First-principles data

Compound & Symmetry & Case & Theory & Remark & Result \\
\hline
ScPtGe & #189 & - & r2SCAN meta-GGA & - & electric field gradient (EFG) Vzz at scandium nuclei -1.84 ×10²¹ V/m²; Sc quadrupolar asymmetry parameter ηQ 0.47; abs(CQ) for Sc 9.79 MHz; highest Sc NQR frequency 2.05 MHz; electric field gradient (EFG) Vzz at germanium nuclei 4.36 ×10²¹ V/m²; Ge quadrupolar asymmetry parameter ηQ 0.80 \\
CdSe2 & #61 & - & r²SCAN+rVV10 & - & V/N 24.7 Å3/atom \\
CaPtZnAl2 & #107 & - & DFT (PBEsol) & - & electronic density of states near the Fermi level (within about 0.2 eV) 0.487 states/eV per atom; Drude plasma energy ħω_p averaged over directions 5.961 eV; intraband plasma energy for polarisation parallel to the basal plane 6.276 eV; c-axis Drude plasma frequency 5.276 eV; directionally averaged resistivity–mean free path product 10.31 10⁻¹⁶ Ω m²; basal-plane resistivity scaling figure of merit (ρ0λ) 9.197 10⁻¹⁶ Ω m² \\
RbCuPaS3 & #63 & - & r²SCAN+rVV10 shifted to the HSE06 gap & - & theoretical absorption onset energy minus bandgap 0.05 eV; direct absorption coefficient at 589 nm 1.5 per μm; ideal solar cell efficiency η (thickness L = 0.5 μm, direct absorption) 18.7 % \\
Ba2MnNbO6 & C2/c & at 300 K & r²SCAN+U & - & cubic anharmonic force as a percentage of the harmonic force at classical thermal displacements 15; percentage contribution of four-phonon processes to the scattering of heat-carrying phonons 4; tunnelling contribution as a percentage of thermal conductivity 9 \\
Si(001) with a Rh2Si overlayer, with segregated S & - & - & r2SCAN meta-GGA & - & interfacial energy 0.33 J m-2 \\
ordered Mg0.25Zn0.75O & #8 & Mg vacancy, growth conditions most conducive to defect formation & r²SCAN with HSE06 band edges & further charges may be stable & E_form at the VBM (q = +3) 4.70 eV; E_form at the VBM (q = +2) 3.73 eV; E_form at the VBM (q = +1) 4.45 eV; E_form at the VBM (q = -1) 5.28 eV; E_form at the VBM (q = -2) 7.08 eV \\
(010) La6PtAg5 surface & #65 & slab: large & RPBE & - & RPBE adsorption energy of H2O -0.49 eV; RPBE adsorption energy of NH3 -0.53 eV; E_ads(H2O) − E_ads(NH3) (RPBE) 0.04 eV \\